Calculated properties

1. cubic aluminium trifluoride [I4132, No. 214]: r2SCAN net magnetic moment 0.00 μB/formula unit
2. monoclinic Si15O8N14 [Cc, No. 9]: r2SCAN magnetic moment 0.00 μB per formula unit
3. monoclinic BaSb2O4 [C2, No. 5]: r²SCANh magnetic moment 0.00 μB per formula unit
4. cubic ReTaTi2 [F-43m, No. 216]: r2SCAN net moment m per formula unit 2.50 μB
5. LiNbO3-type FeGaO3: SCAN (remark: not the ground state) magnetic moment 5.0 μB per formula unit
6. ErLi2Au3 [P4/mmm]: LDA (remark: not the ground state) net magnetic moment 2.35 μB/formula unit
7. monoclinic Ga2Ca3Ba2 [C2/m, No. 12]: r2SCAN magnetic moment 0.00 μB/formula unit
8. Ti5Ga3 [I4/mcm]: PBEsol (remark: other calculations of this phase find no net moment) total magnetic moment per formula unit 1.82 μB